Computed values

formula & space group & system & method & remark & result \\
\hline
monoclinic As$_3$SbSi$_2$Zn$_2$ & C2 & - & HSE06 + SOC & - & Seebeck coefficient along the most conductive principal axis at 900 K without doping -254 μV K⁻¹; thermoelectric power of the undoped crystal along its second-best conducting axis at 900 K -260 μV K⁻¹; intrinsic S at T = 900 K along the principal axis with the smallest σ -74 μV K⁻¹ \\
tetragonal AuKSSe & I4/m & - & DFT-PBEsol & - & atomic volume 26 A^3/atom \\
hexagonal C$_3$GaNb$_4$ & P6$_3$/mmc & - & DFT-r2SCAN & - & superconducting pairing gap 0.086 meV; London penetration depth λ$_L$ 67 nm; coherence length 800 nm; electronic specific heat coefficient γ including electron-phonon enhancement 7.5 mJ/(K² mol of formula units); total DOS at the Fermi level (both spins) 0.28 per eV per atom; plasma energy ħω_p 3.5 eV \\
LaHf2N3 & P-3m1 & - & DFT-r2SCAN & - & ε$_2$^inter(3 eV) 1.4; ε$_2$^inter(5 eV) 5.0 \\
triclinic C$_{15}$H$_{13}$Br$_4$NO$_4$ & P$\bar{1}$ & - & r2SCAN+rVV10 & - & V$_{zz}$(N) -9.83 ×10²¹ V/m²; EFG asymmetry (N) 0.19; N quadrupolar coupling constant C$_Q$ (absolute value) 4.86 MHz; N NQR frequency ν$_{NQR}$ (highest line) 3.87 MHz \\
SrCa3Mg & Pm-3m & - & DFT-r2SCAN & - & mean Bader effective charge Q$_B$ of Sr 0.90 e; mean Bader effective charge Q$_B$ of Ca 0.68 e; mean Bader effective charge Q$_B$ of Mg -2.94 e \\
Mg8Pd & I4/mmm & (100) surface, ending in Mg over 2 Mg & DFT-r2SCAN & - & scalar surface stress ½ Tr f (positive if tensile) 1.1 N/m \\
monoclinic Cl$_4$F$_2$LuY & C2 & - & DFT-HSE06 & doubtful: it includes the strain energy of another functional's geometry & mixing energy relative to LuFCl$_2$ and YFCl$_2$ in the C2/c structure 0.295 meV/atom \\
Ag4Al3 & C2/m & - & DFT-r2SCAN & - & density of electronic states at ε$_F$ 0.28 per eV per atom \\
Y3AuAl3Ge2 & P-62m & - & OFR2 & - & ΔE$_f$ -0.8 eV atom⁻¹ \\
olivine-type Mg$_2$S$_4$Si & Pnma & F-on-S substitution (FS), 4c position, (x, y, z) = (0.41, 0.25, 0.26), growth chemical potentials minimizing the defect's E$_{form}$ & r2SCAN with HSE06 band edges & - & defect formation enthalpy with the Fermi energy at midgap 1.23 eV \\
orthorhombic AlInSe$_3$SrTe & Aem2 & - & DFT-r2SCAN & - & ε$_s$ 10 \\
cubic OS$_3$Zn$_4$ & P$\bar{4}$3m & - & r2SCAN + SOC & - & thermopower of the undoped material at 900 K assuming DOS-proportional scattering -828 μV K⁻¹ \\
orthorhombic Ca$_4$Ga$_3$Ge & Pmm2 & - & DFT-r2SCAN & - & ΔE$_f$ -0.6 eV atom⁻¹ \\
rhombohedral PtRh$_2$Y & R$\bar{3}$m & - & DFT-r2SCAN & - & D(E$_F$) with spin-orbit interaction 0.47 per eV per atom; cohesive energy including spin-orbit coupling 5.70 eV atom⁻¹ \\
La2O2Se & P-3m1 & O vacancy & DD-RSH-CAM & further charges may be stable & (2+/+) level relative to the valence band maximum 1.94 eV; (2+/+) level's depth below the conduction band minimum 1.99 eV; (+/0) level relative to the valence band maximum 2.97 eV; donor ionization energy (+/0) 0.96 eV \\
fergusonite lutetium niobate & - & +2.4% strain along the [100] axis, no transverse cell relaxation & DFT-PBEsol & without LO-TO splitting & ω$_{max}$(Γ) 784 cm^-1 \\
triclinic C$_8$H$_{10}$BLiO$_{10}$ & P$\bar{1}$ & - & r2SCAN+rVV10 & - & hole effective mass m$_h$* at 14° from the b* axis 16 mₑ; effective mass of holes in a direction inclined at 14° to [101] 34 mₑ \\
orthorhombic BaTiO$_3$(100) deposited on BiCuS$_2$(001) & - & - & r2SCAN+rVV10 with HSE06 band edges & - & conduction-band offset (BaTiO$_3$ minus BiCuS$_2$) 2.17 eV \\
tetragonal CaF$_4$Ni & I4/mcm & - & r2SCAN+U & - & magnetic moment on the nickel atom 1.73 μB; magnetic moment on the fluorine atom 0.04 μB \\
wurtzite AlN & P63mc & W on Al's site, in the growth that favours it most & r2SCAN with HSE06 band edges & - & defect formation enthalpy with the Fermi energy at midgap 3.22 eV \\
tetragonal PSi$_2$Sr$_5$ & I4/mcm & - & DFT-r2SCAN & - & d ln M/d ln V -0.12; bulk modulus under hydrostatic loading 36.2 GPa \\
cubic Cd$_3$Se$_4$Zn & P$\bar{4}$3m & - & r2SCAN + SOC & - & thermoelectric power of the undoped crystal at 600 K -706 μV K⁻¹; thermoelectric power of the undoped crystal at 900 K -459 μV K⁻¹ \\
monoclinic CuO$_8$W$_2$Y & P2/c & - & DFT-r2SCAN & - & constant-volume specific heat (Cv, 298 K) 0.349 kJ/(kg K) \\
trigonal MnS$_6$Ti$_2$ & P$\bar{3}$m1 & - & DFT-HSE06 & - & volumetric mass density 2.89 g/cm³; E$_{hull}$ (compound itself excluded from the hull) 79 meV/atom \\
orthorhombic Ir$_2$MoTi$_3$ & Cmmm & - & DFT-r2SCAN & - & volumetric mass density 11.54 g/cm³; E$_{hull}$ (compound itself excluded from the hull) -9 meV/atom; E$_{coh}$ 6.47 eV atom⁻¹; density of states at the Fermi energy 0.37 per eV per atom \\
triclinic calcium pyroarsenate & P$\bar{1}$ & - & PBE0-1/3 & - & computed band gap 7.2 eV \\
cubic LiO$_4$Rb$_7$ & P$\bar{4}$3m & - & DFT-HSE06 & - & ΔE$_f$ -0.9 eV atom⁻¹ \\
Pt(111)/La$_4$Ti$_3$O$_{12}$(0001) stack & - & - & r2SCAN+rVV10 & this method failed a lab check: work of separation & work of interfacial separation 1.11 J/m^2 \\
V3Fe2Al2 & R-3m & - & DFT-r2SCAN & - & max. atomic-sphere spin moment m$_s$ 1.65 μB \\
rhombohedral AcCl$_6$In$_2$Rb & R3 & - & r2SCAN+rVV10 & - & E_above_hull 115 meV/atom; E$_{coh}$ 3.74 eV atom⁻¹; volumetric mass density 3.80 g/cm³; DFT+SOC formation energy -1.950 eV atom⁻¹ \\
monoclinic As$_4$Ba$_2$CaIn$_2$ & C2/m & positive charge carriers (holes) & r2SCAN + SOC & The undoped crystal's own electrons and holes change the coefficient by 10 μV/K or more up to 10¹⁹ per cm³ at 600 K and up to 10¹⁹ at 900 K, and the second set's often at heavier doping and lower temperature too. Those values, of which some even have their sign reversed, hang on the gap, and on giving electrons and holes the same relaxation time. r2SCAN usually makes a gap too narrow. HSE06 gives these bands a gap of 0.76 eV & Seebeck coefficient at 600 K and a carrier concentration of 1e+18 cm⁻³ 191 μV K⁻¹; Seebeck coefficient at 600 K and a carrier concentration of 1e+19 cm⁻³ 443 μV K⁻¹; Seebeck coefficient at 600 K and a carrier concentration of 1e+20 cm⁻³ 260 μV K⁻¹; Seebeck coefficient at 600 K and a carrier concentration of 1e+21 cm⁻³ 84 μV K⁻¹ \\